DFT results

Ga2Se5 in C2/m, no. 12, missing Se atom, lattice site 4i, frac. coords [0.41, 0, 0.12] by r2SCAN+rVV10 with HSE06 band edges (remark: By its imaginary polar vibration the perfect crystal would distort at 0 K, and these numbers are for the undistorted form) => zero-phonon line for hole capture in charge state -1 0.94 eV, Franck-Condon shift dFC for capture of a hole by a center of charge -1 0.73 eV, average phonon energy for hole capture in charge state -1 12 meV, lower-bound estimate of the Huang–Rhys parameter S for hole trapping in charge state -1 61.4, classical NMP hole-capture barrier (initial charge state -1) 0.01 eV